Calculated properties

Ta$_3$YO$_9$ (P2$_1$/m) by r2SCAN → conventional cell volume 321.9 Å³, number of atoms in the cell 26
SnTi$_2$Si$_3$C$_6$ (P1) by r2SCAN → conventional cell volume 148.1 Å³, number of formula units Z 1, volume per atom 12.34 Å³
ZnRh$_2$Sr (R-3m) by r2SCAN+D3(BJ)-ATM → conventional cell volume (hexagonal axes, 12 atoms) 263.0 Å³
α-Al$_2$Ca$_3$N$_4$ by r2SCAN → conventional cell volume (Z = 4) 488.2 Å³
IrRh (Fd-3m) by r2SCAN → conventional cell volume 446.7 Å³, number of atoms in the cell 32, volume per atom 13.96 Å³
GaAsO$_4$ (Cmmm) by HSE06 → conventional cell volume (12 atoms) 114.1 Å³
AgZr$_2$B$_3$ (P-3m1) by r2SCAN → conventional cell volume (Z = 2) 152.5 Å³
YMnCoGe2 (I-4m2) by PBEsol → conventional cell volume 157.9 Å³, number of atoms in the cell 10